Calculated properties

Calculations on ordered WTe1.25Se0.75 (Cm, no. 8) with rVV10 yield a polycrystalline shear modulus in the Voigt-Reuss-Hill approximation of 29.20 GPa, a Young's modulus E in the Hill approximation of 71.42 GPa, a highest Gamma-point phonon wavenumber of the calculated cell of 261.5 cm-1, a ΔE_mix vs. P63/mmc WSe2 and P63/mmc WTe2 of 16.80 meV per atom, a Voigt-Reuss-Hill Poisson ratio ν_VRH of 0.223 and a directional harmonic mean hole mass ⟨1/mh*⟩⁻¹ of 1.275 m_0.

With r2SCAN+rVV10, we obtain for C6H14Cl3N2NaO8 (P-1, no. 2) a CBM effective mass of 6.60 m_0.